DFT results

NbSe$_{5}$ (Cmcm)
functional: r²SCAN+rVV10
convex hull distance ΔE$_{hull}$: 61 meV per atom
E$_{coh}$: 3.86 eV/atom
DOS at E$_{F}$: 0.24 per eV per atom
band-structure Sommerfeld coefficient γ$_{band}$: 3.42 mJ/(mol K²)
density: 5.42 g/cc

Ba$_{2}$CaPd (Pnna)
functional: r²SCAN
convex hull distance ΔE$_{hull}$: 23 meV per atom
E$_{coh}$: 2.92 eV/atom
DOS at E$_{F}$: 0.43 per eV per atom
band-structure Sommerfeld coefficient γ$_{band}$: 4.08 mJ/(mol K²)
density: 3.82 g/cc

ZrVW (Imma)
functional: PBEsol+DMFT
γ: 10.341 mJ/(mol K²)

SrZn2Sb2 (Amm2)
functional: r²SCAN+rVV10
convex hull distance ΔE$_{hull}$: 65 meV per atom
E$_{coh}$: 2.71 eV/atom
DOS at E$_{F}$: 0.08 per eV per atom
band-structure Sommerfeld coefficient γ$_{band}$: 0.95 mJ/(mol K²)
density: 5.63 g/cc
formation energy per atom including spin-orbit coupling: -0.528 eV/atom